First-principles data

Hf1 In3 Sc2 [P4/mmm] / HSE06 hybrid DFT / cell volume V 131.6 Å³ / number of atoms in the cell 6
Cs3 F4 K1 [R3m] / HSE06 hybrid DFT / cell volume V (hexagonal axes) 635.5 Å³ / number of atoms in the cell 24
S5 Se1 Zn6 [C2/m] / r2SCAN meta-GGA / cell volume V (24 atoms) 399.6 Å³
Ba2ZrTiO6 [Fm-3m] / SevenNet-0 (machine-learned potential) / cell volume V 567.6 Å³ / number of formula units Z 4 / volume per atom 14.19 Å³
O6 Sc1 Sr2 Ta1 [P2₁/c] / r2SCAN meta-GGA / cell volume V (20 atoms) 262.0 Å³
Cu1 Dy1 Eu1 S3 [Pnma] / r²SCAN+rVV10 / cell volume V 499.7 Å³ / number of atoms in the cell 24 / volume per atom 20.82 Å³
ReMnGe2 [P21] / r2SCAN meta-GGA / cell volume V 235.0 Å³ / number of atoms in the cell 16 / volume per atom 14.69 Å³
As4 Ga5 P1 [I4̄m2] / MACE-MPA-0 (machine-learned potential) / cell volume V (20 atoms) 461.2 Å³
Sc2AsSe [P4/mmm] / GGA-PBEsol / cell volume V (4 atoms) 78.72 Å³
Au1 Cu1 Sn8 [C222] / HSE06 hybrid DFT / cell volume V 493.0 Å³ / number of formula units Z 2 / volume per atom 24.65 Å³
Sr3NiV12O32 [Cm] / r²SCAN+U / cell volume V 1294 Å³ / number of atoms in the cell 96 / volume per atom 13.48 Å³
Ti4Ag3Au5 [Imm2] / PET-OMat-S (machine-learned potential) / cell volume V (Z = 2) 421.4 Å³